Calculated properties

Task: estimate the r²SCAN result for hexagonal YNiSn [P-62m].
Answer: intraband plasma frequency 2.86 eV, vF,rms 4.17 ×10⁵ m/s, ρ·λ 25.6 ×10⁻¹⁶ Ω m², smallest intraband plasma frequency 2.39 eV, ωp,max 3.64 eV and figure of merit ρλ along the optimal transport axis 15.1 ×10⁻¹⁶ Ω m²

Q: What does Boltzmann equation in r2SCAN+rVV10, with Zn's mass set to 30 give for tetragonal ZnIn2GeAs4 [I-42m] (temperature: 300, grain: 20, mass of: Zn, mass: 30.0)?
A: The average lattice thermal conductivity at 300 K for a grain size of 20 nm (BTE, r2SCAN, atomic mass of one element modified) is 2.91 W m-1 K-1.

Task: estimate the r²SCAN result for tetragonal RbKCl2F8 [I-4].
Answer: electron eff. mass (ab plane) 3.9 mₑ

Task: estimate the r2SCAN+rVV10 result for monoclinic KAgYCl6 [C2].
Answer: energy above hull (E_hull) 51 meV atom⁻¹, crystal binding energy relative to isolated atoms 3.70 eV/atom and calculated density 2.83 g/cm³

Task: estimate the r²SCAN result for perovskite potassium magnesium fluoride (remark: the highest polar mode's).
Answer: transverse optical phonon frequency at the Γ point 475 cm-1

Q: What does r2SCAN+rVV10 give for monoclinic Rb2RuI2Cl4 [C2/m]?
A: The hole effective mass at 15 degrees from the direction perpendicular to the ab plane is 3.1 mₑ, the effective mass of holes in the b direction is 5.9 mₑ and the m* of holes at 15° from the a-axis is 31 mₑ.

Q: What does r2SCAN+D3 give for glassy Ge22Te15.6Se62.4 (at.%) (remark: a learned potential made the glass)?
A: The calculated Eg (without band tails) is 1.520 eV.

Q: What does HSE give for trigonal Pb4Cd2Se5Te [P-3m1]?
A: The calculated band gap is 0.8 eV.